crystal  space group  theory  result
PdPt2Cu  P4/mmm  DFT-r2SCAN  magnetisation 0.095 T; spin polarisation at Fermi level -20 %
Cu3Sn4  C2/m  DFT-PBEsol  mean distance from the Cu site to its 8 nearest neighbours 2.689 Å